DFT results

Mn5Ge3 (space group P63/mcm) | r²SCAN+DMFT at 600 K with a fixed double counting | relative change in resistivity for a tenfold reduction in the assumed scattering rate: 2 % | S²σ (paramagnetic, DMFT, T = 600 K): 0.1 μW/(cm K²) | electronic thermal conductivity κ$_e$ in the paramagnetic state at 600 K from DMFT: 7.1 W/mK
YMnGa (space group Imma) | r²SCAN+DMFT at 600 K with a fixed double counting | relative change in resistivity for a tenfold reduction in the assumed scattering rate: 8 % | S²σ (paramagnetic, DMFT, T = 600 K): 0.0 μW/(cm K²) | electronic thermal conductivity κ$_e$ in the paramagnetic state at 600 K from DMFT: 9.3 W/mK